Simulation summary

the interface of Ba0.5Sr0.5Zr0.25Sn0.75O3 with KTaxNb1−xO3 (x = 0.5), strained to PrScO3 (001) was studied in a dielectric-dependent hybrid with spin–orbit coupling (remark: this method failed a lab check: barrier for electrons), where its electron barrier from Ba0.5Sr0.5Zr0.25Sn0.75O3 into KTa0.5Nb0.5O3 equals -1.551 eV.

Experimentally, LuNbO4 (C2/c) at ambient pressure has a static permittivity of 17.4 (ceramic, microwave frequency (GHz)). lutetium niobate (LuNbO4) (space group I41/amd, #141) (at 6 GPa) was studied in DFT (r2SCAN), where its static relative permittivity equals 14.

Mn4SiO4(TeO3)Cl2 (space group P21/m) was studied in r2SCAN+U+rVV10 and HSE06, where its frequency of the most intense IR-active phonon equals 940 cm^-1, its integrated intensity of the strongest infrared absorption band equals 1067 km/mol, its summed IR intensity ΣI_IR equals 8368 km/mol and its highest LO frequency of the IR-active modes equals 983 cm^-1.

P63/mmc Mg3BN3(10-12) on P21/c La2SiO5(010) was studied in r2SCAN+rVV10 with HSE06 band edges, where its hole barrier from Mg3BN3 into La2SiO5 equals 2.31 eV and its electron barrier from La2SiO5 into Mg3BN3 equals -1.36 eV.

Within DFT (r2SCAN), GaTaO4 (space group I41md) (remark: without LO-TO splitting) is found to have a maximum zone-center phonon frequency (no LO-TO splitting) of 869 cm^-1.

BaB4Se7 (space group Pmn21, #31) was studied in DFT (r2SCAN), where its electron effective mass m* equals 0.66 m_0.

CuSrF6 (space group P-1, #2) was studied in r2SCAN with spin–orbit coupling, where its orbital moment of Cu with magnetisation in the [1 0.61 0.82] direction equals 0.010 μ_B and its orbital moment of Cu with magnetisation in the [1 −0.05 −0.90] direction equals 0.037 μ_B.

Within DFT (r2SCAN), In2AsN (space group P4/mmm) (at 4 GPa) is found to have an electronic density of states near the Fermi level (within about 0.2 eV) of 0.391 states/eV per atom and an average Fermi velocity of 5.242 10⁵ m/s.